DFT results

Compound; Space group; System; Theory; Remark; Result
Si3Sr2Zn6; P-62m, No. 189; -; r²SCAN; -; "shear modulus μ 49.3 GPa; E 119 GPa; Poisson's ratio 0.21; calculated density 5.13 g/cm3; bulk modulus 67.8 GPa; universal anisotropy 0.12"
C2Hf4SSn; P-6m2, No. 187; -; r²SCAN; -; "shear modulus μ 109 GPa; E 266 GPa; Poisson's ratio 0.22; calculated density 11.5 g/cm3; bulk modulus 160 GPa; universal anisotropy 0.06"
C6HfTa3V2; P4mm, No. 99; -; r²SCAN; -; atomic volume 10.7 Å³ per atom
Al3As4In; P-43m, No. 215; V_Al defect; r2SCAN with HSE06 band edges; -; emission FWHM at 300 K for electron capture in charge state -1 0.24 eV
β-NaFeO2-type zinc germanium nitride; -; -1% uniaxial strain along [100]; r²SCAN; -; static ε_r 10.0
Au3La4Rh; Pmm2, No. 25; -; r²SCAN; -; "spectral width of the indefinite-permittivity range 0.00 eV; average interband ε₂ between 800 and 2500 nm 34"
N41Ti39; P-3m1, No. 164; -; r²SCAN; -; computed bandgap energy 0.00 eV
Ag4SbSe4; C2/m, No. 12; -; r2SCAN+rVV10; -; "reflectivity (450 nm) 43 %; reflectivity (550 nm) 41 %; reflectivity (633 nm) 38 %; reflectivity (650 nm) 37 %"
Li2InGaTe4; I-4; -; GGA-PBEsol; -; "reciprocal of the direction-averaged inverse hole effective mass 0.362 m₀; shear modulus (VRH average) 11.35 GPa; VRH Young's modulus 29.95 GPa; elastic stiffness c11 36.68 GPa; elastic stiffness c12 19.91 GPa; elastic stiffness c13 24.12 GPa"
non-crystalline Si0.7Al0.3O1.084N0.51; -; -; r2SCAN+rVV10; "a learned potential made the glass; this method failed its lab check; its conductivities tend to be low"; "vibrational thermal conductivity at 100 K in the Allen–Feldman model 0.474 W/m·K; vibrational thermal conductivity at 150 K in the Allen–Feldman model 0.726 W/m·K; vibrational thermal conductivity at 200 K in the Allen–Feldman model 0.914 W/m·K; vibrational thermal conductivity at 250 K in the Allen–Feldman model 1.05 W/m·K; vibrational thermal conductivity at 400 K in the Allen–Feldman model 1.30 W/m·K; vibrational thermal conductivity at 500 K in the Allen–Feldman model 1.38 W/m·K"
Ag2BaO4Si; I222, No. 23; -; r²SCAN; -; "elastic constant C44 34.4 GPa; elastic constant C55 34.2 GPa; elastic constant C66 17.3 GPa"
AgCa2Zn5; Cmcm, No. 63; -; r²SCAN; -; "mean Bader charge on calcium atoms 1.39 e; mean Bader charge on silver atoms -0.99 e; mean Bader charge on zinc atoms -0.36 e"
Ba4CaO15Zr5; I-42m, No. 121; -; r²SCAN; -; "electric field gradient V_zz at Ca -2.78 ×10²¹ V/m²; Ca quadrupolar asymmetry parameter η_Q 0.24; absolute value of eQV_zz/h at the calcium nucleus 2.75 MHz; Ca NQR frequency ν_NQR (highest line) 0.585 MHz"
O10P3V2; P2_1/m, No. 11; -; r2SCAN+U shifted to the HSE06 gap; -; "photon energy at which the direct absorption coefficient reaches 10 μm⁻¹ 1.66 eV; theoretical maximum power conversion efficiency of a 0.5 μm thick solar cell from direct absorption 16.5 %"
LiPuNb2N4; P2/m; -; r²SCAN; -; formation enthalpy -1.30 eV atom⁻¹
antifluorite K2O; Fm-3m; -; r²SCAN; -; splitting of the top two valence bands 0.00 eV